First-principles data

Compound & Space group & System & Functional & Remark & Result \\
\hline
AlPd$_6$Te & P4/mmm & on the lattice of ScPd6Te & r²SCAN & - & elastic stiffness constant C$_{33}$ 161.2 GPa; elastic stiffness constant C$_{44}$ 35.90 GPa; Hill-averaged Poisson ratio 0.375; longitudinal sound velocity v$_l$ (polycrystalline) 4.167 km s⁻¹; polycrystalline transverse sound velocity 1.865 km s⁻¹; θ$_D$ from the mean sound velocity 247.7 K \\
Mg4Ag3Au2 & C2/m & - & r²SCAN & - & real part of the relative permittivity at 633 nm -16; imaginary part of the dielectric function at 633 nm 13 \\
C$_{30}$H$_{28}$N$_4$ & P$\bar{1}$ & - & r2SCAN+rVV10 & - & enthalpy of formation 0.00 eV atom⁻¹ \\
TaNiSi & P21/m & - & r²SCAN & - & small-sphere absorption in water over the 400–700 nm range 11 μm²/μm³; small-sphere absorption in water over the 700–1350 nm range 4.6 μm²/μm³ \\
YSe (100) [Fm$\bar{3}$m] on top of InP (110) [F$\bar{4}$3m] & - & - & r2SCAN+rVV10 with HSE06 band edges & this method failed a lab check: a barrier's change between two metals on one substrate & n-SBH 0.575 eV; p-SBH 0.807 eV \\
Sr$_2$NiAu & Amm2 & - & r²SCAN & - & Drude plasma energy ħΩ_p 3.56 eV; rms Fermi velocity ⟨v_F²⟩^(1/2) 5.30 ×10⁵ m/s; resistivity–mean free path product (ρλ) 22.2 ×10⁻¹⁶ Ω m²; lowest free-carrier plasma energy 2.50 eV; ω$_p$,max 4.54 eV; ρλ along the most favorable axis 13.6 ×10⁻¹⁶ Ω m² \\
Sr$_6$Ag$_{16}$N & Im$\bar{3}$m & - & r²SCAN & - & real part of the relative permittivity at 633 nm -11; imaginary part of the dielectric function at 633 nm 11 \\
Ba$_2$CuO$_3$ & Immm & +0.5% uniaxial strain along [001] & PET-MAD-S 1.6 (machine-learned potential) & without LO-TO splitting & highest-frequency Γ mode without LO–TO splitting 448 cm⁻¹ \\